Simulation summary

With DFT-r2SCAN, we obtain for intermetallic TaIr2 [No. 141] a volume of the unit cell (24 atoms) of 365.0 Å³.
With r²SCAN+rVV10, we obtain for In4Sb3P [No. 25] a volume of the unit cell of 257.1 Å³ and a number of formula units Z of 1.
With r²SCAN+U, we obtain for RhCrSbO6 [No. 102] a volume of the unit cell of 191.7 Å³ and a number of formula units Z of 2.
Calculations on antifluorite magnesium plumbide with DFT-PBE yield a volume of the unit cell (Z = 4) of 330.4 Å³ and a volume per atom of 27.53 Å³.
Calculations on ZrHf2SiC4 [R3m] with PET-OMat-S (machine-learned potential) yield a volume of the unit cell (hexagonal axes) of 279.9 Å³ and a number of atoms in the cell of 24.
Calculations on intermetallic WNbRuCu [No. 10] with DFT-PBEsol yield a volume of the unit cell of 57.89 Å³ and a number of atoms in the cell of 4.
With DFT-r2SCAN, we obtain for ZrTaC2 (zirconium tantalum carbide) [No. 123] a volume of the unit cell of 48.00 Å³ and a number of atoms in the cell of 4.
Calculations on ordered Sn0.125Ge0.25Si0.625 [No. 25] with DFT-HSE06 yield a volume of the unit cell (8 atoms) of 179.0 Å³.
With SevenNet-l3i5 (machine-learned potential), we obtain for ScBi3S6 (scandium bismuth sulfide) [No. 148] a volume of the unit cell (hexagonal axes) of 1605 Å³ and a number of formula units Z of 6.
Calculations on C10H10Cl2HgN6O2 [No. 2] with optPBE-vdW yield a volume of the unit cell (Z = 1) of 354.8 Å³ and a volume per atom of 11.45 Å³.
With r²SCAN+rVV10, we obtain for C7H15NO5 [No. 4] a volume of the unit cell (Z = 2) of 403.8 Å³.
With DFT-PBE, we obtain for hexagonal close-packed magnesium a volume of the unit cell of 45.74 Å³ and a number of atoms in the cell of 2.
With DFT-PBE, we obtain for LaSb2 [Cmce] a volume of the unit cell of 745.2 Å³ and a number of formula units Z of 8.
With PBEsol+U, we obtain for HgZnSe2 [P3m1] a volume of the unit cell (4 atoms) of 102.5 Å³.
Calculations on Nb7Pt [I4/mmm] with r²SCAN+SOC yield a volume of the unit cell of 280.6 Å³ and a number of atoms in the cell of 16.
With DFT-r2SCAN, we obtain for LaIn2BiS4 (lanthanum indium bismuth sulfide) [No. 10] a volume of the unit cell of 222.6 Å³ and a number of formula units Z of 1.